1. Mo9PtCoCu (P4mm): PBEsol cell volume 173.6 Å³, number of atoms in the cell 12
2. InAl2P2As (P3m1): optB88-vdW cell volume (6 atoms) 140.6 Å³
3. silicon carbide (P$\bar{6}$m2, no. 187): PBE cell volume (2 atoms) 18.25 Å³, volume per atom 9.125 Å³
4. Cd$_4$SSe$_2$Te (I$\bar{4}$2m, no. 121): r2SCAN cell volume (16 atoms) 470.1 Å³
5. PbSc$_2$Br$_6$Cl$_2$ (P2, no. 3): rev-vdW-DF2 cell volume (Z = 1) 345.1 Å³, volume per atom 31.37 Å³
6. TaTiPd$_2$Si$_4$ (Pm, no. 6): PBE cell volume 122.7 Å³, number of atoms in the cell 8
7. AuCu$_2$ (I4/mmm, no. 139): PBEsol cell volume 79.71 Å³, number of atoms in the cell 6
8. Sr$_3$GeS (Pm$\bar{3}$m, no. 221): PBEsol+SOC cell volume (5 atoms) 170.6 Å³, volume per atom 34.12 Å³
9. CsSnSbTe$_3$ (P3m1, no. 156): r2SCAN+rVV10 cell volume 219.5 Å³, number of formula units Z 1
10. Ti$_3$V$_3$MoNi (R$\bar{3}$, no. 148): HSE06 cell volume (hexagonal axes) 689.4 Å³, number of formula units Z 6
11. TiBeBC (P$\bar{3}$m1, no. 164): r2SCAN+rVV10 cell volume 66.24 Å³, number of atoms in the cell 8
12. lutetium manganite (P6$_3$cm, no. 185): HSE06+D3 cell volume (Z = 6) 351.6 Å³, volume per atom 11.72 Å³
13. WMoPt$_3$Al$_7$ (P312, no. 149): PBE cell volume (Z = 1) 183.4 Å³
14. SrCuMnGe$_2$ (C2, no. 5): PBEsol (remark: not the ground state) cell volume 544.5 Å³, number of formula units Z 6, volume per atom 18.15 Å³
15. TaWCN (P$\bar{6}$m2, no. 187): SevenNet-0 (machine-learned potential) cell volume 88.03 Å³, number of atoms in the cell 8
16. Co$_2$PdNi$_4$ (C2/m, no. 12): MACE-MPA-0 (machine-learned potential) cell volume 163.7 Å³, number of atoms in the cell 14
17. Ca$_4$Ni$_2$RuC$_5$ (C2/m, no. 12): r2SCAN cell volume (Z = 2) 385.2 Å³, volume per atom 16.05 Å³
18. Y166 (P6/mmm, no. 191): r2SCAN cell volume 255.6 Å³, number of atoms in the cell 13
19. In3GaAs3Sb (Pm): r2SCAN+SOC cell volume 229.1 Å³, number of formula units Z 1
20. Ga$_2$AlN$_3$ (I$\bar{4}$m2, no. 119): WC cell volume 134.3 Å³, number of formula units Z 2
21. Cu$_6$GaAl (Pmm2, no. 25): r2SCAN cell volume (8 atoms) 96.72 Å³, volume per atom 12.09 Å³
22. Sc$_2$FeCo$_5$B$_2$ (P4/mbm, no. 127): r2SCAN cell volume 221.0 Å³, number of atoms in the cell 20
23. KZrS$_2$ (R$\bar{3}$m, no. 166): r2SCAN cell volume (hexagonal axes, 12 atoms) 270.0 Å³
24. KB2PO6 (P-1): SevenNet-0 (machine-learned potential) cell volume 109.4 Å³, number of formula units Z 1, volume per atom 10.94 Å³